First-principles data

- BaPH (space group R3m): r²SCAN minimum phosphorus–hydrogen bond distance d_min 1.44 Å, minimum barium–hydrogen bond distance d_min 2.86 Å
- intermetallic Sc13In2 (space group No. 2): r²SCAN minimum scandium–indium bond distance d_min 2.97 Å, closest Sc–Sc contact distance 3.05 Å
- Cs2ThCl8 (space group C2/m): r2SCAN+rVV10 closest Cl–Cl contact distance 2.06 Å, minimum thorium–chlorine bond distance d_min 2.68 Å, minimum cesium–chlorine bond distance d_min 3.36 Å
- C18H14N2O2 (space group No. 2): r2SCAN+rVV10 minimum hydrogen–nitrogen bond distance d_min 1.01 Å, minimum carbon–hydrogen bond distance d_min 1.07 Å, closest C–C contact distance 1.20 Å, minimum carbon–oxygen bond distance d_min 1.22 Å, minimum carbon–nitrogen bond distance d_min 1.36 Å
- intermetallic Sr3Zn3Ga2 (space group No. 63): r²SCAN minimum zinc–gallium bond distance d_min 2.57 Å, minimum strontium–zinc bond distance d_min 3.19 Å
- niobium rhodium telluride Nb2RhTe4 (space group No. 12): r²SCAN minimum rhodium–tellurium bond distance d_min 2.68 Å, minimum niobium–tellurium bond distance d_min 2.73 Å
- vanadium iron boride V2Fe21B6 (space group No. 225): r²SCAN minimum iron–boron bond distance d_min 2.11 Å, closest Fe–Fe contact distance 2.36 Å, minimum vanadium–iron bond distance d_min 2.43 Å
- intermetallic V4WRh (space group No. 12): r²SCAN closest V–V contact distance 2.57 Å, minimum vanadium–tungsten bond distance d_min 2.61 Å, minimum vanadium–rhodium bond distance d_min 2.62 Å
- Ag1 Cu2 F8 Si1 (space group No. 2): r²SCAN minimum silicon–fluorine bond distance d_min 1.69 Å, minimum copper–fluorine bond distance d_min 1.97 Å, minimum silver–fluorine bond distance d_min 2.39 Å
- intermetallic CrPd7Cu4 (space group No. 12): r²SCAN closest Cu–Cu contact distance 2.51 Å, minimum chromium–palladium bond distance d_min 2.53 Å, minimum palladium–copper bond distance d_min 2.53 Å
- silver copper aluminum oxide Ag2CuAlO4 (space group No. 10): r²SCAN minimum aluminum–oxygen bond distance d_min 1.90 Å, minimum copper–oxygen bond distance d_min 1.98 Å, minimum silver–oxygen bond distance d_min 2.08 Å
- strontium platinum tin antimonide SrPt2SnSb (space group No. 129): r²SCAN minimum platinum–antimony bond distance d_min 2.63 Å, minimum platinum–tin bond distance d_min 2.69 Å, minimum strontium–platinum bond distance d_min 3.49 Å